Calculated properties

Task: estimate the SevenNet-l3i5 (machine-learned potential) result for ordered Zr0.25Hf0.75O2 (Cm, #8).
Answer: unit cell volume 344.0 Å³ and number of atoms in the cell 24

Task: estimate the PBE+D3(BJ) result for Cu3InO2 (R-3m, #166).
Answer: unit cell volume (hexagonal axes) 286.3 Å³ and number of formula units Z 3

Task: estimate the PBEsol result for HfZr3N (Pm-3m).
Answer: unit cell volume 91.18 Å³ and number of atoms in the cell 5

Q: What does MS2 give for wurtzite ZnSe (P63mc)?
A: The unit cell volume is 90.35 Å³ and the number of atoms in the cell is 4.

Task: estimate the GFN1-xTB (tight binding) result for ordered Sn0.5Si1.5GeC (Cm, #8).
Answer: unit cell volume (16 atoms) 271.6 Å³

Task: estimate the LDA result for Cu2MgF6 (P-31m, #162).
Answer: unit cell volume (9 atoms) 94.11 Å³

Task: estimate the PBE+D3(BJ) result for TiSbSe2Te2 (Pm, #6).
Answer: unit cell volume 156.4 Å³ and number of formula units Z 1

Task: estimate the MS-PBEl result for MoRu (P-3m1).
Answer: unit cell volume 117.1 Å³ and number of formula units Z 4